- Cu2HgGeS4 (110) (I-42m)/HfPdSn (110) (F-43m) stack: r²SCAN+rVV10 with HSE06 band edges valence band offset ΔEv (positive if lower in HfPdSn) -0.29 eV, conduction band offset ΔEc (positive if lower in HfPdSn) 0.21 eV
- Cu3VSe4 (110) (P-43m)/KNbO3 (010) (Amm2) stack: r²SCAN+rVV10 with HSE06 band edges valence band offset ΔEv (positive if lower in KNbO3) 2.38 eV, conduction band offset ΔEc (positive if lower in KNbO3) 0.78 eV
- SrSi6N8 (010) (Imm2)/PbO (100) (Pbcm) stack: r²SCAN+rVV10 with HSE06 band edges valence band offset ΔEv (positive if lower in PbO) -1.03 eV, conduction band offset ΔEc (positive if lower in PbO) 0.51 eV
- CuCrO2 (1-102) (R-3m)/BaHBr (001) (P4/nmm) stack: r²SCAN+rVV10 with HSE06 band edges valence band offset ΔEv (positive if lower in BaHBr) 0.258 eV, conduction band offset ΔEc (positive if lower in BaHBr) -0.562 eV
- P-4m2 AlGaAs2(100) [zincblende (110)] on I-42d ZnSnP2(110): DFT-HSE06 (remark: not checked against measurements) valence band offset ΔEv (positive if lower in ZnSnP2) 0.10 eV, conduction band offset ΔEc (positive if lower in ZnSnP2) 0.14 eV
- F-43m InAs(110) on I-42d CuGaSe2(101): r²SCAN+rVV10 with HSE06 band edges valence band offset ΔEv (positive if lower in CuGaSe2) 0.25 eV, conduction band offset ΔEc (positive if lower in CuGaSe2) -0.82 eV
- AlInN2 (010) (Pmc2_1) [wurtzite (10-10)]/V2O5 (001) (P2_1/m) stack: r²SCAN+rVV10 with HSE06 band edges valence band offset ΔEv (positive if lower in V2O5) 1.71 eV, conduction band offset ΔEc (positive if lower in V2O5) 1.39 eV
- HfSe3 (001) (P2_1/m)/YNbO4 (010) (C2/c) stack: r²SCAN+rVV10 with HSE06 band edges valence band offset ΔEv (positive if lower in YNbO4) 2.52 eV, conduction band offset ΔEc (positive if lower in YNbO4) -1.83 eV
- P21/m HfSe3(101) on I-42m Cu2HgSiTe4(103): r²SCAN+rVV10 with HSE06 band edges valence band offset ΔEv (positive if lower in Cu2HgSiTe4) -0.332 eV, conduction band offset ΔEc (positive if lower in Cu2HgSiTe4) -0.199 eV
- YAlO3 (001) (Pnma)/NdGaO3 (100) (Pnma) stack: r²SCAN+rVV10 with HSE06 band edges (remark: 4f levels left out) valence band offset ΔEv (positive if lower in NdGaO3) -0.0175 eV, conduction band offset ΔEc (positive if lower in NdGaO3) 1.66 eV
- KBr (100) (Fm-3m)/CaO (100) (Fm-3m) stack: r²SCAN+rVV10 with HSE06 band edges valence band offset ΔEv (positive if lower in CaO) -1.13 eV, conduction band offset ΔEc (positive if lower in CaO) -0.927 eV
- Cc Cu2SnS3(010) on P21/c LaTaO4(001): r²SCAN+rVV10 with HSE06 band edges valence band offset ΔEv (positive if lower in LaTaO4) 3.22 eV, conduction band offset ΔEc (positive if lower in LaTaO4) -1.18 eV